First-principles data

Compound	Space group	Theory	Unit cell volume (Z = 1) [Å³]	Volume per atom [Å³]
PuPaNa2S4	#10	r2SCAN	187.8	23.48